Q: What does DFT (r2SCAN) give for Ca2ScPd4Ga3 in P-4m2?
A: The bare conduction-electron plasma energy Ep is 3.37 eV, the minimum unscreened plasma energy over polarizations is 2.24 eV, the energy of the lowest plasmon mode is 11.26 eV, the plasmonic quality factor −ε1/ε2 at 633 nm is 0.56, the opaque-surface solar absorptance α_sol is 37 % and the T_lum (film thickness 10 nm) is 34 %.

Q: What does DFT (r2SCAN) give for La4AuC in C2/c?
A: The bare conduction-electron plasma energy Ep is 2.07 eV, the minimum unscreened plasma energy over polarizations is 1.95 eV, the energy of the lowest plasmon mode is 11.23 eV, the plasmonic quality factor −ε1/ε2 at 633 nm is 0.23, the opaque-surface solar absorptance α_sol is 41 % and the T_lum (film thickness 10 nm) is 31 %.